First-principles data

| compound | space group | theory | imaginary refractive index k of the film at 193 nm | n (film, λ = 193 nm) | film thickness required to reach an optical density of 3 at 193 nm [nm] |
|---|---|---|---|---|---|
| Re₂BaSi₂ | Fddd | r2SCAN, with independent particles | 1.98 | 1.85 | 54 |